Computed values

r²SCAN+rVV10 and r²SCAN run on Tl2HgGeTe4 in I-42m finished: maximum thickness-shear-mode (TSM) coupling coefficient k² = 4.8 %, largest effective e31 of a substrate-clamped film = 0.48 C/m2, highest piezoelectric harvester figure of merit = 0.89 GPa
DFT (r2SCAN) run on Ba2Cu2SeSF2 in P4mm finished: maximum thickness-shear-mode (TSM) coupling coefficient k² = 0.1 %, largest effective e31 of a substrate-clamped film = 0.05 C/m2, highest piezoelectric harvester figure of merit = 0.02 GPa